DFT results

According to PBEsol+DMFT, ordered TiGa0.5Al1.5 in No. 65 has an electronic specific heat coefficient C_el/T of 3.297 mJ/(mol K²). At the PBEsol+DMFT level, In5 Ni4 in No. 139 shows an electronic specific heat coefficient C_el/T of 16.137 mJ/(mol K²). According to PBEsol+DMFT, Co2 In1 Ti1 in No. 225 has an electronic specific heat coefficient C_el/T of 28.672 mJ/(mol K²). At the PBEsol+DMFT level, Ni5 Pd2 Pt2 in No. 12 shows an electronic specific heat coefficient C_el/T of 104.67 mJ/(mol K²). According to PBEsol+DMFT, Ag1 Hf3 Mn2 (110) in No. 123 (8.8 Å film) has an electronic specific heat coefficient C_el/T of 30.534 mJ/(mol K²). According to PBEsol+DMFT, layered LiMoO2 in No. 166 (at 6 GPa) has an electronic specific heat coefficient C_el/T of 2.436 mJ/(mol K²). According to PBEsol+DMFT, Ag1 Ni2 Zr2 in No. 127 has an electronic specific heat coefficient C_el/T of 8.785 mJ/(mol K²). According to PBEsol+DMFT, YCo4Ga in F-43m (-1% uniaxial strain along [001]) has an electronic specific heat coefficient C_el/T of 85.38 mJ/(mol K²).